Ag3AlGa2S6 (P31c) by DFT (PBEsol) → formation enthalpy -0.52 eV/atom
TiNbNi6 (P-6m2) by r2SCAN meta-GGA → formation enthalpy -0.36 eV/atom
La3Mg2Pd6 (Im-3m) by r2SCAN meta-GGA → formation enthalpy -0.76 eV/atom
Ga3As2Sb (Pmn21) by HSE06 hybrid DFT (remark: doubtful: it includes the strain energy of another functional's geometry) → formation enthalpy -0.37 eV/atom
LaIrB (Cmce) by r2SCAN meta-GGA → formation enthalpy -0.75 eV/atom
CsRbBi2S4 (C2) by PET-OMAD-S (machine-learned potential) → formation enthalpy -0.75 eV/atom
Na2FeF5 (C2/c) by r²SCAN+U → formation enthalpy -2.85 eV/atom
Lu5Y11O24 (P1) by r2SCAN meta-GGA → formation enthalpy -3.87 eV/atom
AgAuTe4 (P2/c) by SCAN → formation enthalpy -0.12 eV/atom
K5U2Cl12 (C2/m) by r²SCAN+U → formation enthalpy -2.21 eV/atom
ZnSnSb2 (I-42d) by r²SCAN+D4 → formation enthalpy -0.09 eV/atom
C6H6CrN4S2 (P212121) by r²SCAN+rVV10 → formation enthalpy -0.05 eV/atom
VO (Pmmn) by r²SCAN+U → formation enthalpy -2.12 eV/atom [experiment: VO (Fm-3m): formation enthalpy -420 kJ/mol (298 K)]
In4BAs4Sb (R3m) by SevenNet-0 (machine-learned potential) → formation enthalpy 0.07 eV/atom
BaAuSn2Ge (I4mm) by DFT (PBEsol) → formation enthalpy -0.56 eV/atom
Ba3SrZn2 (P4/mmm) by r2SCAN meta-GGA → formation enthalpy -0.12 eV/atom
MgNbZn2 (Fm-3m) by TPSS → formation enthalpy 0.12 eV/atom
tI32-BaGe3 by r2SCAN meta-GGA → formation enthalpy -0.33 eV/atom
Tl3PmHo2Se6 (C2/m) by r²SCAN+rVV10 → formation enthalpy -1.60 eV/atom
Ho2CF2 (P-3m1) by r²SCAN+rVV10 → formation enthalpy -2.80 eV/atom
Sc2TeS (P63/mmc) by r2SCAN meta-GGA → formation enthalpy -1.76 eV/atom
Cs5TlTa5VF36 (P-1) by r2SCAN meta-GGA → formation enthalpy -3.41 eV/atom
Mg3Zn3Se4Te2 (P3m1) by AM05 → formation enthalpy -0.75 eV/atom
Ra2SrReO6 (R-3) by r2SCAN meta-GGA → formation enthalpy -2.65 eV/atom
chalcopyrite CdGeP2 (I-42d) by MS-B86bl → formation enthalpy -0.09 eV/atom [experiment: formation enthalpy -97.2 kJ/mol, or -0.252 eV/atom]
Hf2ZrTaN4 (P3m1) by DFT (PBEsol) → formation enthalpy -1.70 eV/atom
Ti3Rh5 (Pbam) by r2SCAN meta-GGA → formation enthalpy -0.84 eV/atom
Cr2Ru3Rh4 (P-1) by r2SCAN meta-GGA → formation enthalpy -0.03 eV/atom
LiBaBO3 (P21/c) by r2SCAN meta-GGA → formation enthalpy -2.83 eV/atom
Ca4Bi6O13 (Amm2) by r2SCAN meta-GGA → formation enthalpy -1.99 eV/atom
YNbO4 (I41/amd) by SevenNet-0 (machine-learned potential) → formation enthalpy -3.04 eV/atom
NbPd2 (Immm) by r2SCAN meta-GGA → formation enthalpy -0.44 eV/atom